We ran r2SCAN+rVV10 on DyPSe₃S (P-1) (remark: 4f levels left out) and found that its calculated min. direct gap is 1.66 eV.
When Ga₂Se₅ (C2/c) is calculated with HSE06+D3, the calculated min. direct gap is 2.19 eV, the calculated band gap including spin-orbit coupling is 2.15 eV, the D_calc is 5.34 g/cm3 and the E_compound − E_competing phases is 22 meV per atom.